tetragonal Sc2TiRh3 (P4/mmm) by r2SCAN+SOC => V/N 16.0 Å³ per atom
Sr2Ta2O7(010) grown on SrTiO3(110) by r2SCAN+rVV10 with HSE06 band edges => VBM of Sr2Ta2O7 relative to SrTiO3 -0.747 eV, CBM of Sr2Ta2O7 relative to SrTiO3 0.275 eV
tolbachite (CuCl2), ultrathin sheet, 3 layers by rev-vdW-DF2 => energy of cleavage 0.22 J/m2
triclinic Mg2Ag2Au5 (P-1) by r2SCAN meta-GGA => V/N 17.4 Å³ per atom
tetragonal Ti2CuAl (P4/mmm) by SOGGA11 => lowest q = 0 optical phonon frequency ν_opt (minus sign if imaginary) 149.1 cm^-1
orthorhombic Y3CuS2 (Immm) by r2SCAN meta-GGA => μ_Cu 0.03 μ_B
rhombohedral CsSbF6(11-20) (R-3) by r2SCAN meta-GGA => surface formation energy 0.11 J/m2
cubic RuRhGaSi (F-43m) by r2SCAN meta-GGA => shortest Rh–Ga bond length 2.56 Å, shortest Ru–Ga bond length 2.56 Å, shortest Ru–Si bond length 2.56 Å
trigonal Sn2Sb2Te4S (P-3m1) by r2SCAN meta-GGA => elastic shear modulus 17 GPa, E-modulus 43 GPa
Sr2AgGe2Si (Fmmm) by r2SCAN meta-GGA => reflectivity (450 nm) 47 %, reflectivity (550 nm) 43 %, reflectivity (633 nm) 40 %, reflectivity (650 nm) 39 %
cubic MgZrCu4 (F-43m) by SevenNet-l3i5 (machine-learned potential) => lowest q = 0 optical phonon frequency ν_opt (minus sign if imaginary) 91.05 cm^-1
GdScO3 (Pnma) by r2SCAN+rVV10 => cohesive energy per atom 7.28 eV per atom
orthorhombic NiRh2Cu (Pmm2) by r2SCAN meta-GGA => Curie temperature (Tc) 410 K, T_MF 592 K, paramagnetic Curie–Weiss temperature 588 K, width of the magnon spectrum 741 meV
hexagonal Mg3BN3 (P63/m) by r2SCAN meta-GGA => Pugh's ductility index (B/G) 1.48, longitudinal acoustic velocity 9.54 km s⁻¹, transverse wave speed c_T 5.69 km s⁻¹, mean sound speed 6.30 km s⁻¹, T_Debye 868 K, minimum lattice thermal conductivity 2.5 W m-1 K-1
rhombohedral Ga2AlCrO6 (R3) by r2SCAN+U shifted to the HSE06 gap => threshold energy for direct absorption of 1 per micrometer 5.44 eV, calculated absorption threshold measured from the band-gap energy 0.37 eV, threshold energy for direct absorption of 10 per micrometer 6.47 eV, absorption coefficient at 589 nm from direct transitions 0.00 per μm, ideal PCE at 0.5 μm absorber thickness (direct transitions only) 0.0 %
Na2CdBr4 (Pbam) by r2SCAN+rVV10 => crystal density 4.17 g/cc, energy above the lowest-energy combination of other phases 17 meV atom⁻¹, energy of cohesion 2.82 eV per atom
monoclinic RbPuP2S7 (P21/c) by r2SCAN meta-GGA => EFG V_zz (Rb) 1.15 ×10²¹ V/m², asymmetry parameter of the electric field gradient at Rb 0.77, magnitude of e²qQ/h at the Rb site 3.72 MHz, highest NQR transition frequency for Rb 2.03 MHz
orthorhombic ZrSi (Cmmm), on the lattice of TaSi by r2SCAN+rVV10 => calculated band gap 0.00 eV [experimental value: unstrained ZrSi (B27, Pnma): band gap = 0 eV (metallic, no gap)]
cubic WV4Al (F-43m) by DFT-LDA (remark: doubtful: it includes the strain energy of another functional's geometry) => ΔE_f 0.02 eV per atom
orthorhombic HfZrB3 (Cmcm) by r2SCAN meta-GGA => worst-axis ρ_0λ 24.1 ×10⁻¹⁶ Ω m²
GaTiSnCl6 (C2) by r2SCAN+U+rVV10 => μ_0M_s 0.047 T
triclinic LaCuW2O8 (P-1), conduction electrons by r2SCAN + SOC => S (300 K, doping 1e+18 cm⁻³) -629 uV/K, S (300 K, doping 1e+19 cm⁻³) -432 uV/K, S (300 K, doping 1e+20 cm⁻³) -238 uV/K, S (300 K, doping 1e+21 cm⁻³) -75 uV/K
cubic Ca6In2NS (Fm-3m) by r2SCAN+rVV10 => bulk modulus 46 GPa
rhombohedral Ca6P3N (R-3) by r2SCAN+rVV10 => single-axis rms displacement u_rms (Ca, 0 K) 0.053 Å, single-axis rms displacement u_rms (P, 0 K) 0.055 Å, single-axis rms displacement u_rms (N, 0 K) 0.063 Å